Calculated properties

| crystal | space group | method | energy above the convex hull [meV/atom] | E_coh [eV/atom] | calculated density [g cm⁻³] | E_form (SOC) [eV/atom] |
|---|---|---|---|---|---|---|
| Na2HgSnTe4 | #5 | r2SCAN+rVV10 | 44 | 2.57 | 4.88 | -0.514 |